Computed values

Compound  Symmetry  Method  Result
CsPbLaO₃  P2₁/m, monoclinic  r2SCAN+rVV10  convex hull distance ΔE_hull 63 meV atom⁻¹; cohesive energy per atom 5.11 eV per atom; mass density 6.98 g/cm3; formation energy per atom including spin-orbit coupling -2.293 eV per atom
Tl₃Bi₂InSe₆  C2/m, monoclinic  r2SCAN+rVV10  convex hull distance ΔE_hull 10 meV atom⁻¹; cohesive energy per atom 3.13 eV per atom; mass density 7.85 g/cm3; formation energy per atom including spin-orbit coupling -0.469 eV per atom
C₁₂H₉ClN₂O₄S  Cc, monoclinic  r2SCAN+rVV10  convex hull distance ΔE_hull 394 meV atom⁻¹; cohesive energy per atom 4.95 eV per atom; mass density 1.70 g/cm3
La₆Au₂O  P2₁/c, monoclinic  DFT-r2SCAN  convex hull distance ΔE_hull 36 meV atom⁻¹; cohesive energy per atom 4.76 eV per atom; mass density 7.76 g/cm3; formation energy per atom including spin-orbit coupling -1.085 eV per atom
ordered Sn₀.₇₅Ge₀.₂₅S  Pm, monoclinic  r2SCAN+rVV10  convex hull distance ΔE_hull 15 meV atom⁻¹; cohesive energy per atom 3.80 eV per atom; mass density 4.89 g/cm3; formation energy per atom including spin-orbit coupling -0.445 eV per atom
C₁₀H₁₅Cl₂N₃Zn  P1̄, triclinic  r2SCAN+rVV10  convex hull distance ΔE_hull 159 meV atom⁻¹; cohesive energy per atom 4.45 eV per atom; mass density 1.70 g/cm3
Y₂O₂Te  P6₃/mmc, hexagonal  DFT-r2SCAN  convex hull distance ΔE_hull 82 meV atom⁻¹; cohesive energy per atom 6.41 eV per atom; mass density 5.89 g/cm3; formation energy per atom including spin-orbit coupling -3.170 eV per atom
InCrO₄F  C2/m, monoclinic  DFT-r2SCAN  convex hull distance ΔE_hull 0.0 meV atom⁻¹; cohesive energy per atom 4.56 eV per atom; mass density 3.80 g/cm3
C₁₀H₁₁NO₄S  P1̄, triclinic  r2SCAN+rVV10  convex hull distance ΔE_hull 304 meV atom⁻¹; cohesive energy per atom 4.75 eV per atom; mass density 1.51 g/cm3
SrS4O13  C2/c  DFT-r2SCAN  convex hull distance ΔE_hull 0.0 meV atom⁻¹; cohesive energy per atom 4.40 eV per atom; mass density 2.89 g/cm3
NbSeS  R3m, rhombohedral  r2SCAN+rVV10  convex hull distance ΔE_hull 9 meV atom⁻¹; cohesive energy per atom 5.30 eV per atom; mass density 5.38 g/cm3
KYGa2I6  R3  r2SCAN+rVV10  convex hull distance ΔE_hull 100 meV atom⁻¹; cohesive energy per atom 3.07 eV per atom; mass density 4.13 g/cm3; formation energy per atom including spin-orbit coupling -1.053 eV per atom
FrKTe  Pnma  r2SCAN+rVV10  convex hull distance ΔE_hull 0.0 meV atom⁻¹; mass density 4.70 g/cm3; formation energy per atom including spin-orbit coupling -1.231 eV per atom
VB4O7  Cmcm  r2SCAN+U  convex hull distance ΔE_hull 45 meV atom⁻¹; mass density 3.68 g/cm3
KCdRhF6  Imma  DFT-r2SCAN  convex hull distance ΔE_hull 60 meV atom⁻¹; cohesive energy per atom 3.69 eV per atom; mass density 4.02 g/cm3
C₁₀H₈O₄  P1̄, triclinic  r2SCAN+rVV10  convex hull distance ΔE_hull 206 meV atom⁻¹; cohesive energy per atom 5.25 eV per atom; mass density 1.67 g/cm3